DFT results

Ba₂PdTeO₆ (Fm-3m, cubic) / r2SCAN / volumetric mass density 7.07 g/cm3 / E_hull (compound itself excluded from the hull) 42 meV atom⁻¹ / cohesion energy 4.66 eV per atom
srilankite ZrTi₂O₆ / r2SCAN / volumetric mass density 4.95 g/cm3 / E_hull (compound itself excluded from the hull) 0 meV atom⁻¹ / cohesion energy 7.03 eV per atom [expt.: density = 4.77 g/cm³ (srilankite)]
ScBiSe₂Te, 2D slab / HSE06 / theoretical direct band gap 1.261 eV
NbRuPtCu (P4mm, tetragonal) / PET-MAD-S 1.6 (machine-learned potential) (remark: without LO-TO splitting) / maximum zone-center phonon frequency (no LO-TO splitting) 230 cm^-1